DFT results

We ran r²SCAN on rhombohedral CdGaSbTe in R3m, no. 160 and found that its hole Fröhlich polaron binding energy is 4 meV and its binding energy E$_b$ of the Frohlich electron polaron is 1 meV.